Computed values

Compound	Symmetry	Method	Remark	Result
Tm$_{3}$Cu$_{3}$Bi$_{4}$	#220	HSE06 hybrid DFT	4f levels left out	calculated smallest direct gap 0.80 eV
antiperovskite Na$_{3}$OCl	-	r2SCAN meta-GGA	-	calculated smallest direct gap 2.74 eV
MoTeSe	#61	HSE06 hybrid DFT	-	calculated smallest direct gap 1.67 eV; crystal density 6.56 g cm⁻³; ΔE vs. competing phases 11 meV atom⁻¹
Gd$_{4}$Al$_{4}$O$_{11}$	#1	HSE06 hybrid DFT	-	calculated smallest direct gap 2.65 eV